[r²SCAN+rVV10] C12H8Br2O2S in C2/c: energy above the convex hull = 268 meV atom⁻¹, cohesive energy = 5.01 eV per atom, density = 2.05 g cm⁻³
[DFT (r2SCAN)] TlMn3Se5 in C2/m: Tl local moment = 0.04 μB
[hybrid DFT (HSE06)] Cu2IrS4 in Imma: calculated energy band gap = 0.00 eV
[r²SCAN+rVV10] 2L-Mn2SbTe2 (remark: this method failed a lab check: work of separation): work of separation = 0.428 J/m^2
[r²SCAN+rVV10] Ni2PtBi6 in P-31m: imaginary part of the interband dielectric function at 3 eV = 12, imaginary part of the interband dielectric function at 5 eV = 6.0
[r²SCAN shifted to the HSE06 gap] K3Sc3HfS8 in R-3m: index of refraction at 589 nm for light polarized perpendicular to the c-axis = 2.53, refractive index along the c axis at 589 nm = 2.26
[r²SCAN+rVV10 and r²SCAN] Ba2TeSe2 in I4/mmm: electron Fröhlich coupling constant = 1.76, e⁻ polaron binding energy = 36 meV, effective mass of the electron polaron = 0.58 m0, hole polaron coupling constant (Froehlich alpha) = 2.12, hole polaron binding energy = 45 meV, m* (hole polaron) = 1.1 m0
[DFT (r2SCAN)] Pt5Cu6 in P1: bare plasma frequency ω_pl = 3.77 eV, rms band velocity at the Fermi level = 3.58 ×10⁵ m/s, electrical resistivity times electron MFP = 13.9 ×10⁻¹⁶ Ω m², ħω_p,min = 3.20 eV, maximum plasma frequency = 4.14 eV, ρ × λ (best axis) = 11.2 ×10⁻¹⁶ Ω m²
[DFT (r2SCAN)] CaAu2Sn3 in C2/m: spectral reflectance R(λ) at 450 nm = 60 %, spectral reflectance R(λ) at 550 nm = 64 %, spectral reflectance R(λ) at 633 nm = 62 %, spectral reflectance R(λ) at 650 nm = 62 %
[SevenNet-l3i5 (machine-learned potential)] GaAl3PAs3 in R3m: cell volume per atom = 22.8 Å³/atom
[r²SCAN+rVV10] C16H17ClN2O3 in P-1: number of electrons in occupied 2p states per C atom = 2.7, DOS-weighted average of E − E_VBM over occupied C 2p states = -5.73 eV, number of electrons in occupied 1s states per H atom = 0.6, DOS-weighted average of E − E_VBM over occupied H 1s states = -6.54 eV, number of electrons in occupied 2p states per O atom = 4.6, DOS-weighted average of E − E_VBM over occupied O 2p states = -4.66 eV
[r²SCAN+rVV10] C5H3N2S2 in P21: closest C–H contact distance = 1.08 Å, closest C–N contact distance = 1.33 Å, distance between nearest carbon atoms = 1.39 Å, closest N–S contact distance = 1.64 Å
[DFT (r2SCAN)] Pt5CuZn4 in P4/mmm: G-modulus = 68.2 GPa, Young's modulus (Y) = 184 GPa, Poisson coefficient = 0.35, density = 15.4 g cm⁻³, B = 200 GPa, universal anisotropy index A^U = 1.2
[SevenNet-0 (machine-learned potential)] Rb2CsIrO6 in Fm-3m: frequency of the lowest Γ-point optical mode (negative values denote imaginary frequencies) = -86.33 cm^-1
[r²SCAN+rVV10] Fm-3m SrF2(111) covered by R-3m Bi4Se3(0001): shortest interatomic distance across the interface = 3.48 Å, interface dipole Δ = -0.11 eV
[DFT (r2SCAN)] K2Y(CO3)(PO4) in P21/m: energy above the convex hull = 54 meV atom⁻¹, cohesive energy = 5.62 eV per atom, density = 2.68 g cm⁻³